Calculated properties

RbK2WS4 (I-42m, No. 121) was studied in PBEsol, where its cell volume V equals 459.1 Å³, its number of atoms in the cell equals 16 and its volume per atom equals 28.69 Å³. Within r²SCAN, CaH4O2Br2 (C2/m) is found to have a cell volume of 345.4 Å³, a number of formula units Z of 2 and a volume per atom of 19.19 Å³. BaPtSb (I4_1md, No. 109) was studied in r²SCAN, where its cell volume V (12 atoms) equals 349.9 Å³ and its volume per atom equals 29.16 Å³. Within r²SCAN, Rh2CdIn (P4/mmm, No. 123) is found to have a cell volume of 65.24 Å³ and a number of formula units Z of 1. Within PET-OMat-S (machine-learned potential), PdNi2Sn (P4/mmm, No. 123) is found to have a volume of the unit cell (Z = 1) of 56.66 Å³. NdBiBr (P4/nmm, No. 129) was studied in r²SCAN+rVV10, where its unit cell volume (Z = 2) equals 184.0 Å³. In12Ga11Sn2P23 (Pmm2, No. 25) was studied in r²SCANh, where its volume of the conventional unit cell (48 atoms) equals 1121 Å³. FeVSb2O8F2 (P-1, No. 2) was studied in WC, where its unit cell volume (14 atoms) equals 179.0 Å³ and its volume per atom equals 12.79 Å³. Within PBE, InScN2 (R3m, No. 160) is found to have a unit-cell volume (hexagonal axes) of 183.7 Å³ and a number of atoms in the cell of 12. SrAg3Al2 (P6/mmm) was studied in HSE06, where its cell volume equals 126.1 Å³ and its number of atoms in the cell equals 6. Within r²SCAN, LiHg (Fd-3m) is found to have a unit cell volume of 296.2 Å³ and a number of formula units Z of 8. SrSn3Te3Se (Amm2, No. 38) was studied in HSE06, where its volume of the unit cell (16 atoms) equals 519.6 Å³. Within r²SCAN+rVV10, NaScTe2 (R-3m, No. 166) is found to have a unit cell volume (hexagonal axes, 24 atoms) of 683.8 Å³ and a volume per atom of 28.49 Å³. Within PBEsol, La2Zn2GeIn (Amm2, No. 38) is found to have a unit cell volume (Z = 2) of 282.0 Å³ and a volume per atom of 23.50 Å³. InCrS3 (Cmc2_1, No. 36) was studied in r²SCAN+rVV10, where its cell volume (Z = 4) equals 411.3 Å³ and its volume per atom equals 20.57 Å³. Within EAM (force field), Zr5Cu3 (P4/mmm, No. 123) is found to have a volume of the conventional unit cell of 152.2 Å³, a number of atoms in the cell of 8 and a volume per atom of 19.02 Å³. Within PBE, CoPt (Pm-3m) is found to have a unit cell volume (Z = 1) of 27.56 Å³ and a volume per atom of 13.78 Å³. Within SevenNet-0 (machine-learned potential), RbKAl2F8 (Cmmm, No. 65) is found to have a unit cell volume of 338.8 Å³ and a number of formula units Z of 2. Within PET-MAD-S 1.6 (machine-learned potential), BaSrTi2O6 (Pmm2, No. 25) is found to have a cell volume V (10 atoms) of 124.7 Å³. MgGeBi2 (I-42d, No. 122) was studied in r²SCAN, where its cell volume equals 548.5 Å³ and its number of atoms in the cell equals 16. Within r²SCAN+rVV10, In3F5 (Pm, No. 6) is found to have a cell volume (Z = 1) of 135.8 Å³. Within BEEF-vdW, V2Mn4GeSi (P4/mmm, No. 123) is found to have a unit-cell volume of 93.90 Å³ and a number of atoms in the cell of 8. K2AsF5 (I4mm) was studied in HSE06, where its unit cell volume (16 atoms) equals 285.9 Å³. Within MS1, ZnAl2Se4 (P-42m, No. 111) is found to have a unit-cell volume of 170.0 Å³, a number of atoms in the cell of 7 and a volume per atom of 24.29 Å³. Within HSE06, Ga3SbN3As (P3m1, No. 156) is found to have a unit cell volume of 126.6 Å³ and a number of formula units Z of 1. NaInSe2 (R-3m, No. 166) was studied in PBEsol, where its unit cell volume (hexagonal axes) equals 284.5 Å³ and its number of formula units Z equals 3. Y2GeAs2 (P3m1, No. 156) was studied in r²SCAN, where its unit cell volume equals 245.9 Å³ and its number of atoms in the cell equals 10. Within r²SCAN+rVV10, C9H9N5O (P-1) is found to have a cell volume of 434.9 Å³ and a number of formula units Z of 2. Within MS-B86bl, CrRh4 (I4/mmm, No. 139) is found to have a cell volume V (10 atoms) of 132.1 Å³. Within PBEsol, AuAlTeSe (P4mm, No. 99) is found to have a unit-cell volume of 173.8 Å³ and a number of atoms in the cell of 8. Na2Ca2NCl3 (R-3m) was studied in r²SCAN, where its unit cell volume (hexagonal axes) equals 481.4 Å³ and its number of atoms in the cell equals 24. Within r²SCAN, Ta2W2CN3 (Pm, No. 6) is found to have a volume of the unit cell (Z = 1) of 84.35 Å³ and a volume per atom of 10.54 Å³.